When orthorhombic Ba$_{7}$SrPb$_{2}$Te$_{10}$ (Amm2) is calculated with r²SCAN, the unit cell volume is 1668 Å³, the number of formula units Z is 2 and the volume per atom is 41.69 Å³.